Y2Pd3Pt3 (space group Pmmm)
functional: r2SCAN
computed band gap with spin-orbit coupling: 0.00 eV

Ba3BiO6 (space group #148)
functional: r2SCAN
computed band gap with spin-orbit coupling: 0.00 eV

Mg4SnBiN (space group #63)
functional: HSE06
computed band gap with spin-orbit coupling: 0.00 eV